## CsAcSe2 (P63/mmc), +1.6% biaxial strain in the (11-20) plane, other dimensions held
r2SCAN meta-GGA results
lowest Γ-point phonon frequency excluding acoustic modes (imaginary reported as negative): 22.89 1/cm
ε_∞ (isotropic average): 4.392
orientationally averaged refractive index in the long-wavelength limit: 2.096

## Sb4SiTe7 (No. 164), n-type carriers
HSE06 + spin-orbit coupling results
Seebeck coefficient at 900 K and a carrier concentration of 1e+20 cm⁻³: -156 μV/K
Seebeck coefficient at 900 K and a carrier concentration of 1e+21 cm⁻³: -99 μV/K

## Y4O5 (No. 5)
r2SCAN+rVV10 results
mean atomic volume: 16.7 Å³ per atom

## YAgOS (R-3m)
GW (G0W0@HSE06) results
computed electronic band gap: 2.34 eV